Computed values

- SrTa2S6 (C2/m, no. 12): r²SCAN+rVV10 shear modulus 19.1 GPa, Young's modulus 50.5 GPa, Poisson ratio 0.32, density 4.68 g/cm³, hydrostatic bulk modulus 45.9 GPa, universal anisotropy index 1.8
- Mg7In4 (P-6m2, no. 187): r2SCAN meta-GGA bulk modulus 45 GPa
- Gd4Sb3 (I-43d, no. 220): r²SCAN+rVV10 mean Bader basin volume (Gd) 20.6 Å³, mean Bader basin volume (Sb) 38.8 Å³
- (111) YPd2Sb surface (Fm-3m, no. 225), a half layer of Sb termination above Pd: r2SCAN meta-GGA work function 4.61 eV
- C6H10CuN2O6S (P-1): r²SCAN+rVV10 mean Bader basin volume (N) 14.5 Å³, mean Bader basin volume (H) 5.0 Å³, mean Bader basin volume (Cu) 9.2 Å³, mean Bader basin volume (C) 7.0 Å³, mean Bader basin volume (O) 15.9 Å³, mean Bader basin volume (S) 26.1 Å³
- Pd2CuZn3 (P-3m1, no. 164): r2SCAN meta-GGA electrons per atom (filled shells, Pd 4d) 9.6, band centre from the Fermi level (filled shells, Pd 4d) -3.42 eV, electrons per atom (filled shells, Cu 3d) 9.8, band centre from the Fermi level (filled shells, Cu 3d) -3.19 eV, electrons per atom (filled shells, Zn 3d) 10, band centre from the Fermi level (filled shells, Zn 3d) -7.58 eV
- CuPN2 (I-42d), Sn substituting for Cu, 1 in 8: DFT (PBEsol) substitution energy 4.54 eV
- tetragonal AgGaS2, neutral V_{Ga}, Ga-rich: r2SCAN meta-GGA unrelaxed formation energy 5.37 eV, change of net moment 1 μB
- MnSn2TeO8 (Cmmm, no. 65), 119Sn Mössbauer effect: r2SCAN meta-GGA isomer shift against CaSnO3 or SnO2 (Sn) 0.22 mm/s, quadrupole splitting (Sn) 0.56 mm/s, field gradient Vzz (Sn) -6.73 ×10²¹ V/m², field gradient's asymmetry (Sn) 0.03
- amorphous lanthanum hafnium zirconium oxide (Hf/(La+Hf+Zr) = 0.3, Zr/(La+Hf+Zr) = 0.06): r²SCAN+rVV10 (remark: a learned potential made the glass) Cahill-Pohl minimum thermal conductivity at 300 K 0.76 W/(m K), Cahill-Pohl minimum thermal conductivity at high temperature 0.83 W/(m K), longitudinal speed of sound 4.55 km/s, transverse speed of sound 2.28 km/s
- GaGeO3 (P-31m, no. 162), at 600 K: r2SCAN meta-GGA lattice thermal conductivity 12 W/(m K), isotopically pure lattice thermal conductivity 12 W/(m K), lattice thermal conductivity in 100 nm grains 6.5 W/(m K), lattice thermal diffusivity 3.8 mm²/s, isochoric heat capacity 3.05 MJ/(m³ K), heat capacity weighted anharmonic linewidth percent of frequency 3.0
- Ga2SbBi (P-4m2, no. 115): DFT (PBEsol) volume 30.1 Å³/atom
- (010) Nb5Te surface (Cmmm, no. 65): r2SCAN meta-GGA adsorption energy of whole H2O in r2SCAN -0.69 eV
- FeCN3H6S2 (C2/c, no. 15): r²SCAN+rVV10 density 1.91 g/cm³, energy above competing phases 9 meV/atom, cohesive energy 4.00 eV/atom
- ZnIn2SnSb4 (I-42m): HSE06+SOC undoped Seebeck coefficient (300 K) -294 μV/K, undoped Seebeck coefficient (600 K) -162 μV/K, undoped Seebeck coefficient (900 K) -130 μV/K
- ordered Ge0.5Si0.5S2 (I-4, no. 82): r²SCAN shifted to the HSE06 gap refractive index at 589 nm (across c) 2.42, refractive index at 589 nm (along c) 2.35